First-principles data

r²SCAN predicts that MgPdGa (space group I4mm) has a unit cell volume of 95.11 Å³ and a number of atoms in the cell of 6.
r²SCAN predicts that tetragonal WPtAg (space group P4/nmm) has a unit cell volume of 96.28 Å³, a number of atoms in the cell of 6 and a volume per atom of 16.05 Å³.
r²SCAN predicts that Pt16BiSb (space group C2/m) has a unit cell volume (36 atoms) of 578.4 Å³.
r2SCAN+rVV10 gives orthorhombic SnCSi<sub>6</sub> (space group Pmm2) a unit cell volume (8 atoms) of 147.1 Å³.
HSE gives Sr3IrC3P2N (space group Pm) a unit cell volume (20 atoms) of 433.3 Å³.
MACE-MPA-0 (machine-learned potential) predicts that rhombohedral K<sub>2</sub>PbSeSO<sub>8</sub> (space group R3m) has a unit cell volume (hexagonal axes, Z = 3) of 612.0 Å³.
DFT-LDA predicts that orthorhombic CsYCdSe<sub>3</sub> (space group Cmcm) has a unit cell volume of 688.0 Å³ and a number of formula units Z of 4.
GFN1-xTB (tight binding) gives cubic In<sub>3</sub>GaN<sub>4</sub> (space group P-43m) a unit cell volume of 128.4 Å³ and a number of formula units Z of 1.
MACE-MPA-0 (machine-learned potential) predicts that rhombohedral Sn<sub>2</sub>CGe (space group R3m) has a unit cell volume (hexagonal axes) of 266.8 Å³ and a number of formula units Z of 3.
GGA-PBEsol gives rhombohedral Ti<sub>2</sub>Co<sub>3</sub>Cu (space group R-3m) a unit cell volume (hexagonal axes) of 217.3 Å³, a number of formula units Z of 3 and a volume per atom of 12.07 Å³.
SevenNet-l3i5 (machine-learned potential) predicts that Eu2O2S (space group P-3m1) has a unit cell volume (5 atoms) of 91.01 Å³.
r2SCAN+rVV10 gives monoclinic C<sub>5</sub>H<sub>9</sub>N<sub>3</sub> (space group P2<sub>1</sub>/c) a unit cell volume of 498.4 Å³ and a number of atoms in the cell of 68.
MACE-MPA-0+D3(BJ) (machine-learned potential) gives tetragonal CdHg<sub>4</sub>S<sub>5</sub> (space group I-4m2) a unit cell volume of 518.8 Å³ and a number of atoms in the cell of 20.
optB88-vdW gives orthorhombic Ba<sub>6</sub>Au<sub>3</sub>Sb<sub>2</sub>As (space group Immm) a unit cell volume of 837.8 Å³ and a number of formula units Z of 2.
r²SCAN predicts that monoclinic AlSb<sub>7</sub>O<sub>19</sub> (space group C2) has a unit cell volume (Z = 4) of 1217 Å³.
r²SCAN gives monoclinic Ga<sub>3</sub>WN<sub>5</sub> (space group P2<sub>1</sub>) a unit cell volume of 940.3 Å³, a number of atoms in the cell of 72 and a volume per atom of 13.06 Å³.
r²SCAN predicts that MoNi4 (space group I4/m) has a unit cell volume (10 atoms) of 113.3 Å³ and a volume per atom of 11.33 Å³.
r2SCAN+rVV10 predicts that orthorhombic LaNi<sub>2</sub>Zn<sub>5</sub> (space group Immm) has a unit cell volume (16 atoms) of 256.0 Å³.
PET-MAD-S 1.6 (machine-learned potential) predicts that HfZrO<sub>4</sub> (space group P-4m2) has a unit cell volume (6 atoms) of 67.21 Å³.
r²SCAN predicts that tetragonal Ir<sub>3</sub>P<sub>2</sub> (space group P4/nmm) has a unit cell volume (10 atoms) of 163.7 Å³.
EAM (force field) gives monoclinic FeCo<sub>2</sub>Ni<sub>2</sub> (space group Cm) a unit cell volume (10 atoms) of 111.1 Å³.
PET-OMat-S (machine-learned potential) gives Ba4ICl7 (space group Pm) a unit cell volume of 385.3 Å³ and a number of atoms in the cell of 12.
WC predicts that zinc-blende BP has a unit cell volume (Z = 4) of 92.50 Å³.
r²SCAN gives monoclinic Y<sub>3</sub>Ga<sub>2</sub>Ge<sub>2</sub> (space group C2/m) a unit cell volume (Z = 2) of 309.8 Å³.
r2SCAN+U predicts that monoclinic Sr<sub>5</sub>Cr<sub>5</sub>O<sub>14</sub> (space group Cm) has a unit cell volume (48 atoms) of 603.4 Å³ and a volume per atom of 12.57 Å³.
GGA-PBEsol predicts that orthorhombic Cd<sub>4</sub>HgSe<sub>5</sub> (space group Imm2) has a unit cell volume of 565.4 Å³ and a number of atoms in the cell of 20.
r2SCAN+D3(BJ) predicts that orthorhombic Ga<sub>3</sub>BP<sub>3</sub>Sb (space group Amm2) has a unit cell volume (Z = 2) of 311.6 Å³ and a volume per atom of 19.48 Å³.
r²SCAN gives orthorhombic Ti<sub>3</sub>VO<sub>8</sub> (space group C222) a unit cell volume (24 atoms) of 271.4 Å³.
r2SCAN+U gives tetragonal CrVO<sub>5</sub> (space group P4/n) a unit cell volume (14 atoms) of 176.1 Å³.
MACE-MPA-0 (machine-learned potential) predicts that tetragonal MgBi<sub>2</sub>O<sub>6</sub> (space group P-42<sub>1</sub>m) has a unit cell volume of 248.7 Å³ and a number of formula units Z of 2.
GGA-PBE predicts that GaAlNSb (space group P3m1) has a unit cell volume of 76.71 Å³ and a number of formula units Z of 1.
WC gives LaCuRhGe2 (space group I-4m2) a unit cell volume of 182.3 Å³ and a number of formula units Z of 2.